1. Sc4InGeN2 (space group P-6m2): r2SCAN meta-GGA colour CIELAB (L*) 77, colour CIELAB (a*) 1, colour CIELAB (b*) 7, colour CIELAB (C*) 7
2. Sc2AlMoO6 (space group R3): r2SCAN+U electron effective mass 4.20 m_e
3. BaAl2O(BO3)2 (space group R32): r2SCAN meta-GGA bulk over shear modulus 3.25, longitudinal sound speed 6.69 km/s, transverse sound speed 3.12 km/s, mean sound speed 3.52 km/s, Debye temperature 426 K, minimum lattice thermal conductivity 1.2 W/(m K)
4. CaRhIrP2 (space group P3221): r2SCAN meta-GGA electron density of states mass 1.5 m_e, effective density of conduction states at 300 K 4.7e+19 per cm³, distance to the next conduction band 0.01 eV, hole mass 1.1 m_e, hole density of states mass 3.7 m_e, effective density of valence states at 300 K 1.8e+20 per cm³
5. C12H16O5 (space group P-1): r2SCAN+rVV10 hole mass (at 2° from b) 0.92 m_e, hole mass (at 12° from the normal to the ab plane) 18 m_e
6. KZnAlF6 (space group Pnma): r2SCAN shifted to the HSE06 gap refractive index at long wavelengths 1.41, electronic permittivity 1.97, refractive index at 589 nm 1.41, birefringence at long wavelengths 0.002, birefringence at 589 nm 0.002, Abbe number 120
7. Cu3VSe2S2 (space group Cmm2): r2SCAN meta-GGA rms displacement at 298 K (Se, a) 0.092 Å, rms displacement at 298 K (Se, b) 0.103 Å, rms displacement at 298 K (Se, c) 0.098 Å, rms displacement at 298 K (S, a) 0.100 Å, rms displacement at 298 K (S, b) 0.093 Å, rms displacement at 298 K (S, c) 0.098 Å
8. PdAu4In2 (space group Cmmm): r2SCAN meta-GGA interband ε2 (0.5 eV) 75, interband ε2 (0.75 eV) 61, interband ε2 (1 eV) 46, interband ε2 (1.25 eV) 28, interband ε2 (1.5 eV) 18, interband ε2 (2 eV) 14
9. olivine-type lithium magnesium phosphate: r2SCANh (remark: of the electrons alone, at long wavelengths) refractive index 1.59, birefringence 0.0175
10. A15 Mo3Al (space group Pm-3n): MACE-MPA-0 (machine-learned potential) lowest optical phonon at the zone centre (negative if imaginary) 129.4 cm⁻¹
11. Cs3NaTc2O8 (space group C2/m): r2SCAN meta-GGA largest spin moment within a sphere 0.40 μB
12. Ga4SnSb2Te (space group I-42m), holes: r2SCAN+SOC (remark: The undoped crystal's own electrons and holes change the coefficient by 10 μV/K or more up to 10¹⁸ per cm³ at 600 K and up to 10¹⁹ at 900 K, and the second set's often at heavier doping and lower temperature too. Those values, of which some even have their sign reversed, hang on the gap, and on giving electrons and holes the same relaxation time. r2SCAN usually makes a gap too narrow. HSE06 gives these bands a gap of 0.63 eV) Seebeck coefficient at 900 K (doping 1e+18 per cm³) -133 μV/K, Seebeck coefficient at 900 K (doping 1e+19 per cm³) 222 μV/K, Seebeck coefficient at 900 K (doping 1e+20 per cm³) 191 μV/K, Seebeck coefficient at 900 K (doping 1e+21 per cm³) 83 μV/K